Calculated properties

formula; symmetry; theory; remark; total magnetic moment per formula unit [μB]
W2Fe3CsO11; P321; r2SCAN+U; -; 0.00
CoAgBaF6; F-43m; r2SCAN+U; -; 0.00
Mn3PtB2; Fmm2; DFT-PBEsol; another spin order may be lower; 4.17
Pt2IrCa3Sr3; P-62m; BEEF-vdW; -; 0.00
Ta7Li4PoO22; R-3; r2SCANh; -; 0.00
Sn2CoSi2; C2/m; DFT (r2SCAN); -; 0.00
SrVO3; I4/mcm; r2SCAN+U; -; 0.00
PdCs4; P4/mcc; r2SCAN+rVV10; -; 0.7
HfNb6C; I4/mmm; r2SCAN+rVV10; -; 0.00
K2Cu3Se3; P63/mcm; r2SCAN+rVV10; -; 0.00
Mn6O11F; Amm2; PBE+U; other calculations of this phase find no net moment; 19.01
C10H13Cl3CoN4; Cc; r2SCAN+rVV10; -; 3.00